Simulation summary

Q: What does DFT (r2SCAN) give for Ag1 La2 Pd3 Si4 in P-4m2?
A: The formation energy relative to the convex hull is 34 meV atom⁻¹, the E_coh is 4.98 eV/atom, the density of states at the Fermi level is 0.39 per eV per atom, the γ_band is 9.2 mJ/(mol K²) and the density ρ is 7.26 g cm⁻³.

Task: estimate the DFT (r2SCAN) result for Co2 Zn1 Zr2 in P4/mbm.
Answer: formation energy relative to the convex hull 84 meV atom⁻¹, E_coh 4.69 eV/atom, density of states at the Fermi level 0.58 per eV per atom, γ_band 6.90 mJ/(mol K²) and density ρ 7.51 g cm⁻³

Q: What does r2SCAN+rVV10, harmonic give for As1 Ba4 La1 S16 Sr12 in I4/m?
A: The upper bound over lower bound of the lowest forbidden phonon frequency range (DFT-r2SCAN, 1 if there is none) is 1, the zero-point vibrational energy (ZPVE) from the r2SCAN meta-GGA is 28.2 meV atom⁻¹ and the r²SCAN-calculated S_vib at 298 K is 1204 J/(mol K).

Task: estimate the DFT (r2SCAN) result for Cu1 La1 Pt2 Ti1 in I-4m2.
Answer: formation energy relative to the convex hull 106 meV atom⁻¹, E_coh 5.59 eV/atom, density of states at the Fermi level 0.79 per eV per atom, γ_band 9.25 mJ/(mol K²), density ρ 11.01 g cm⁻³ and SOC-corrected formation energy -0.802 eV/atom

Q: What does r2SCAN+U+rVV10 give for Cl7 Cs1 Ti2 in P2_1/m?
A: The lattice vibrational entropy at 50 K is 54 J/(mol K), the lattice vibrational entropy at 100 K is 136 J/(mol K), the lattice vibrational entropy at 200 K is 265 J/(mol K), the lattice vibrational entropy at 298 K is 354 J/(mol K), the lattice vibrational entropy at 600 K is 521 J/(mol K) and the lattice vibrational entropy at 1000 K is 647 J/(mol K).

Q: What does r2SCAN+rVV10 give for Ca1 Ni1 Sr1 in P2_1/m?
A: The formation energy relative to the convex hull is 44 meV atom⁻¹, the E_coh is 3.04 eV/atom, the density of states at the Fermi level is 0.70 per eV per atom, the γ_band is 4.95 mJ/(mol K²) and the density ρ is 3.23 g cm⁻³.

Task: estimate the r2SCAN+rVV10 result for amorphous C60Si40 at 2.815 g/cm³ (remark: a learned potential made the glass).
Answer: phonon entropy at 300 K 1.152 k_B per atom and zero-point energy (ZPE) 109 meV atom⁻¹

Q: What does DFT (r2SCAN) give for Ni7Au2 in P-31m?
A: The formation energy relative to the convex hull is 148 meV atom⁻¹, the E_coh is 4.23 eV/atom, the density of states at the Fermi level is 1.23 per eV per atom, the γ_band is 26.10 mJ/(mol K²), the density ρ is 12.06 g cm⁻³ and the SOC-corrected formation energy is 0.133 eV/atom.

Q: What does DFT (r2SCAN) give for C5 Si4 Ti1 in I-4m2?
A: The lowest zone-centre optic mode frequency (negative when imaginary) is 160.3 cm⁻¹, the average linear CTE at 300 K is 2.017 ×10⁻⁶ K⁻¹, the mode-averaged Grüneisen parameter at T = 300 K is 0.580, the C_p(300 K) is 145.0 J/(mol K) and the entropy at 298.15 K is 105.2 J/(mol K).

Q: What does r2SCAN, harmonic, at constant volume give for ordered Ba0.4Sr0.4Ca0.2TiO3 in Pm?
A: The C_V(298 K) from r2SCAN harmonic phonons is 99.5 J/(mol K).

Task: estimate the DFT (r2SCAN) result for Mn3FeRh12 in P4/mmm.
Answer: formation energy relative to the convex hull 18 meV atom⁻¹, E_coh 5.17 eV/atom, density of states at the Fermi level 0.95 per eV per atom, γ_band 35.8 mJ/(mol K²) and density ρ 11.06 g cm⁻³

Task: estimate the DFT (r2SCAN) result for Cr1 Fe3 Pt12 in P4/mmm.
Answer: formation energy relative to the convex hull 0.0 meV atom⁻¹, E_coh 5.66 eV/atom, density of states at the Fermi level 0.87 per eV per atom, γ_band 32.6 mJ/(mol K²), density ρ 18.08 g cm⁻³ and SOC-corrected formation energy -0.291 eV/atom